Crystal & Space group & System & Functional & Remark & Result \\
\hline
In$_{3}$(BF$_{4}$)$_{2}$ & R$\bar{3}$m & - & DFT-r2SCAN & - & unscreened free-carrier plasma energy ħω_p 2.20 eV; minimum unscreened ħω_p over polarizations 0.01 eV; lowest plasmon energy 0.85 eV; onset of interband transitions 0.88 eV; spectral width of the transmission window above the plasmon 0.03 eV; solar absorptivity of the opaque material 76 % \\
bismuth tungsten oxide (Bi$_{2}$WO$_{6}$) & C2/m & - & r²SCAN+rVV10 & - & effective mass of electrons 2.09 m0 \\
magnesium selenide (MgSe) & R3m & n-type carriers & r²SCAN + SOC & - & largest ratio of power factor to scattering time at 300 K 1.9 ×10¹⁰ W/(m K² s); largest ratio of power factor to scattering time at 600 K 5.2 ×10¹⁰ W/(m K² s); largest ratio of power factor to scattering time at 900 K 9.4 ×10¹⁰ W/(m K² s) \\
Ti$_{3}$CPN & P$\bar{3}$m1 & - & DFT-r2SCAN & - & elastic modulus c$_{11}$ 389 GPa; elastic modulus c$_{12}$ 105 GPa; elastic modulus c$_{13}$ 151 GPa; elastic modulus c$_{33}$ 405 GPa; elastic modulus c$_{44}$ 185 GPa; elastic modulus c$_{14}$ -0.3 GPa \\
Li$_{2}$TeBr$_{6}$ & P$\bar{3}$1m & - & DFT (LDA) & - & E$_{form}$ -1.21 eV atom⁻¹ \\
TiCoPt2 & P4/mmm & - & DFT-r2SCAN & - & interband ε$_{2}$ at 0.5 eV 14; interband ε$_{2}$ at 0.75 eV 22; interband ε$_{2}$ at 1 eV 34; interband ε$_{2}$ at 1.25 eV 47; interband ε$_{2}$ at 1.5 eV 48; interband ε$_{2}$ at 2 eV 41 \\
Na$_{3}$AlSb$_{2}$ & Ibam & - & r²SCAN+rVV10 & - & hole eff. mass (c direction) 0.62 m0; hole mass along the a-axis 0.68 m0; b-axis hole effective mass 1.6 m0 \\
Ba2IrPdO6 & Fm-3m & - & DFT-PBEsol & doubtful: the cells may be in different spin or electronic states, so their differences needn't come from the stated change & D(E) averaged from about 0.2 eV below to about 0.2 eV above E$_{F}$ 1.258 states/eV per atom \\
KMoBr$_{6}$ & C2/c & - & r²SCAN+U+rVV10 & - & K 3p electron count per atom (filled states) 6.0; band center ε_3p − E$_{F}$ of occupied K states -12.12 eV; Mo 4d electron count per atom (filled states) 4.6; Br 4p electron count per atom (filled states) 5.3; band center ε_4p − E$_{F}$ of occupied Br states -1.83 eV \\
CsSrAsS$_{4}$ & P2$_{1}$/m & - & r²SCAN+rVV10 & - & b-axis hole effective mass 0.50 m0; valence-band hole effective mass at an angle of 3° to a 13 m0 \\
SrCr3Ga5 & P4/nmm & - & DFT-r2SCAN & - & cell volume per atom 18.1 Å^3/atom \\
palladium thiophosphate (Pd$_{3}$P$_{2}$S$_{8}$) & P$\bar{3}$m1 & Cl$_{S}$, Wyckoff 2d, x = 1/3, y = 2/3, z = 0.6 & DFT-HSE06 & further charges may be stable & ε(-/+) − E$_{v}$ 2.01 eV; E$_{c}$ − ε(-/+) 0.59 eV \\
Ba$_{3}$Ni$_{3}$Zn & Cmcm & - & DFT-r2SCAN & - & net spin moment 0.00 μB per atom \\
TiSi$_{3}$VC$_{5}$ & P3m1 & constrained to the TiSi$_{3}$TaC$_{5}$ lattice & DFT-r2SCAN & - & calculated band gap 0.00 eV \\
Sr$_{3}$MoO$_{6}$ & P2$_{1}$/c & - & DFT-r2SCAN & - & effective mass of electrons 1.20 m0 \\
Li$_{3}$Pd$_{4}$Ga$_{2}$ & P$\bar{3}$m1 & - & DFT-r2SCAN & - & real part of the dielectric function at 633 nm -13; ε″(633 nm) 11 \\